Calculations on cubic AgO2 (space group Fd-3m, no. 227) with WC yield a cell volume V (Z = 16) of 718.2 Å³.
Calculations on cubic magnesium bromide (space group Fm-3m, no. 225) with r²SCAN yield a cell volume V of 313.3 Å³ and a number of atoms in the cell of 12.
Calculations on monoclinic RuY2O6 (space group P2/c, no. 13) with r2SCAN+rVV10 yield a cell volume V of 438.8 Å³ and a number of formula units Z of 4.
Calculations on trigonal In2Ni2Co (space group P3m1, no. 156) with optPBE-vdW yield a cell volume V of 81.01 Å³ and a number of formula units Z of 1.
Calculations on cubic HfFe2V (space group Fm-3m, no. 225) with GGA-PBEsol yield a cell volume V (Z = 4) of 209.8 Å³.
Calculations on cubic tellurium (space group Pm-3m, no. 221) with r2SCAN+D4 yield a cell volume V of 31.96 Å³ and a number of atoms in the cell of 1.
Calculations on rocksalt yttrium monosulfide with r2SCAN+rVV10 yield a cell volume V (8 atoms) of 167.1 Å³ and a volume per atom of 20.89 Å³.
With PBE+D3(BJ), we obtain for monoclinic TiZrSe2Te2 (space group Pm, no. 6) a cell volume V of 148.4 Å³ and a number of formula units Z of 1.
Calculations on orthorhombic In3IrRh2 (space group Immm, no. 71) with r²SCAN yield a cell volume V of 397.4 Å³, a number of formula units Z of 4 and a volume per atom of 16.56 Å³.
With LDA, we obtain for BaZnGa2Al (space group I-4m2) a cell volume V of 209.0 Å³ and a number of atoms in the cell of 10.
Calculations on Li4CrNbTe2O12 (space group P1) with r²SCAN yield a cell volume V (Z = 1) of 200.8 Å³.
With GFN1-xTB (tight binding), we obtain for tetragonal cobalt disilicide (space group I4/mcm, no. 140) a cell volume V of 156.8 Å³ and a number of formula units Z of 4.
With r²SCAN, we obtain for TaMoCN (space group Pmm2) a cell volume V of 42.36 Å³ and a number of formula units Z of 1.
With GGA-PBEsol, we obtain for cubic RuVLiSi (space group F-43m, no. 216) a cell volume V (Z = 4) of 194.8 Å³.
Calculations on ScHfSnN (space group P-6m2) with rSCAN yield a cell volume V of 133.1 Å³ and a number of atoms in the cell of 8.
Calculations on monoclinic Nb3HfC4 (space group C2/m, no. 12) with r²SCAN yield a cell volume V (Z = 2) of 184.3 Å³.